Simulation summary

Compound	Functional	Result
hexagonal Y5Ge3 (10-10)/tetragonal HfSiS (001)	r2SCAN+rVV10	interface separation energy 1.62 J/m^2; shortest nearest-neighbor distance across the interface 2.67 Å; work function of the film minus that of the substrate -1.65 eV
Pnma Cr3C2(001) on Pm-3m MgAg(110)	r2SCAN+rVV10	interface separation energy 2.89 J/m^2; shortest nearest-neighbor distance across the interface 2.47 Å; work function of the film minus that of the substrate 0.624 eV
rhombohedral indium monoselenide (0001)/rhombohedral MgAl2Se4 (0001)	r2SCAN+rVV10	interface separation energy 0.25 J/m^2; shortest nearest-neighbor distance across the interface 3.86 Å; interface dipole Δ 0.03 eV
rhombohedral nickel carbide (01-12)/cubic ZrRu (110)	r2SCAN+rVV10	interface separation energy 4.33 J/m^2; shortest nearest-neighbor distance across the interface 2.33 Å; work function of the film minus that of the substrate 0.317 eV